Calculated properties

Task: estimate the r2SCAN+rVV10 result for GaIn2LiAs2Se2 (No. 115).
Answer: total spin moment 0.00 μB per formula unit

Task: estimate the r²SCAN result for Ti7O13 (No. 12) (remark: the magnetic order is undecided).
Answer: magnetic moment 0.01 μB/formula unit

Task: estimate the r²SCAN result for Al13Fe3 (No. 161).
Answer: total spin moment 0.00 μB per formula unit

Task: estimate the r²SCAN result for Zn2CuNi (No. 123).
Answer: total spin moment 0.00 μB per formula unit